DFT results

r2SCAN with HSE06 band edges gives Fe on Tb's site in TbBi2O4Br (space group P4/mmm) (in the growth that favours it most) a formation energy (EF = Eg/2) of 1.55 eV.
r2SCAN+rVV10 gives C₂₆H₂₈CoN₄O₁₂ (space group P-1) a CBM effective mass of 21.00 m_0.